First-principles data

In3Ga3As2Sb4 (space group C222); DFT-LDA; N(E) within ~0.4 eV of EF 0.414 states/eV per atom
Pb (100) (Fm-3m) on Mg3BN3 (10-12) (P63/mmc); r2SCAN+rVV10 with HSE06 band edges (remark: this method failed a lab check: a barrier's change between two metals on one substrate); n-type Schottky barrier height 0.78 eV; p-type Schottky barrier height 1.80 eV
C12H8Ca2O6 (space group P21/c), (001)-oriented surface, terminated by H2O (out of C2H2O), with CaC2H, C, 2 C (out of C2H2O) and CO2 beneath; r2SCAN+rVV10; surface formation energy 0.45 J m-2
ScGaAl2N4 (space group P-42m); WC; average electron effective mass 0.30 m_e
CoRu2Au (space group P4/mmm); r2SCAN+rVV10; calculated band gap Eg 0.00 eV
NbMnRh2 (space group P4/mmm); r2SCAN meta-GGA; heat of formation -0.47 eV atom⁻¹
YInS3 (space group P21/m), n-type carriers; r2SCAN+SOC; peak thermoelectric power factor per relaxation time at 300 K 4.9 ×10¹⁰ W/(m K² s); peak thermoelectric power factor per relaxation time at 600 K 13 ×10¹⁰ W/(m K² s); peak thermoelectric power factor per relaxation time at 900 K 23 ×10¹⁰ W/(m K² s)
BaAg2SnSe4 (space group Ama2); r2SCAN+rVV10; compression modulus 40 GPa